Computed values

We ran r2SCAN on Ca5TaN5 (Pbcm) and found that its root-mean-square displacement of Ca along one axis at 298 K is 0.082 Å, its root-mean-square displacement of Ta along one axis at 298 K is 0.061 Å and its root-mean-square displacement of N along one axis at 298 K is 0.088 Å.